DFT results

TcVO₃ [#161] by r2SCAN -> total spin moment 0.00 μB per formula unit
Be₂₃Ca₃Si₄ [#150] by r2SCAN -> total spin moment 0.00 μB per formula unit
AlCu₃ [#5] by r2SCAN+rVV10 -> magnetic moment 0.00 μB per formula unit
1T-HfS2 [P-3m1] by vdW-DF3-opt2 -> net magnetic moment 0.00 μB per formula unit